* IrSn (space group #166): DFT-r2SCAN ΔEf 0.10 eV per atom
* Mg3Pd2Sn (space group #123): DFT-r2SCAN ΔEf -0.52 eV per atom